Calculated properties

Task: estimate the r²SCAN+U result for MgCo2O4 [Fd-3m] (at 300 K).
Answer: upper cut-off frequency enclosing 50% of the integrated spectral thermal conductivity κ(ω) 104 cm-1 and upper cut-off frequency enclosing 90% of the integrated spectral thermal conductivity κ(ω) 245 cm-1

Q: What does r²SCAN+rVV10 give for La2S3 [Pnma] (600 K)?
A: The upper cut-off frequency enclosing 50% of the integrated spectral thermal conductivity κ(ω) is 52 cm-1 and the upper cut-off frequency enclosing 90% of the integrated spectral thermal conductivity κ(ω) is 127 cm-1.

Task: estimate the r²SCAN+rVV10 result for Cd2As3I [C2/c] (at 600 K).
Answer: upper cut-off frequency enclosing 50% of the integrated spectral thermal conductivity κ(ω) 25 cm-1 and upper cut-off frequency enclosing 90% of the integrated spectral thermal conductivity κ(ω) 99 cm-1

Q: What does r²SCAN give for Tm2O3 [Ia-3] (at 300 K)?
A: The upper cut-off frequency enclosing 50% of the integrated spectral thermal conductivity κ(ω) is 48 cm-1 and the upper cut-off frequency enclosing 90% of the integrated spectral thermal conductivity κ(ω) is 119 cm-1.

Task: estimate the r²SCAN result for MgBaPF [P4/nmm] (300 K).
Answer: upper cut-off frequency enclosing 50% of the integrated spectral thermal conductivity κ(ω) 55 cm-1 and upper cut-off frequency enclosing 90% of the integrated spectral thermal conductivity κ(ω) 215 cm-1

Q: What does r²SCAN give for Mg2BaS3 [Immm] (300 K)?
A: The upper cut-off frequency enclosing 50% of the integrated spectral thermal conductivity κ(ω) is 64 cm-1 and the upper cut-off frequency enclosing 90% of the integrated spectral thermal conductivity κ(ω) is 244 cm-1.

Task: estimate the r²SCAN result for Er3BeCrS7 [P63] (at 300 K).
Answer: upper cut-off frequency enclosing 50% of the integrated spectral thermal conductivity κ(ω) 38 cm-1 and upper cut-off frequency enclosing 90% of the integrated spectral thermal conductivity κ(ω) 167 cm-1

Q: What does r²SCAN+rVV10 give for BaSi2As2 [P42mc] (at 300 K)?
A: The upper cut-off frequency enclosing 50% of the integrated spectral thermal conductivity κ(ω) is 31 cm-1 and the upper cut-off frequency enclosing 90% of the integrated spectral thermal conductivity κ(ω) is 107 cm-1.